Computed values

Calculations on monoclinic Sn2GeSi2C (Cm, monoclinic) with LDA (remark: doubtful: it includes the strain energy of another functional's geometry) yield an energy of mixing from Ge3Si2C and Sn3Si2C in the Cm structure of 86.33 meV/atom.